Calculations on substitutional aluminum on the germanium site in Ge(SO3)2 [#14] (at the chemical potential limit most favorable to the defect) with r²SCAN with HSE06 band edges (remark: further charges may be stable) yield a formation energy (charge 0, Fermi level at VBM) of 1.38 eV and a formation energy (charge -1, Fermi level at VBM) of 3.55 eV.
Calculations on FeGaAl2O6 [#146] (temperature: 300, grain: 20) with Boltzmann equation in r²SCAN+U yield a mean relative phonon linewidth at 300 K (BTE, r2SCAN+U) of 1.30 % and a coherence fraction κC/κL at 300 K (r2SCAN+U, BTE) of 3.00 %.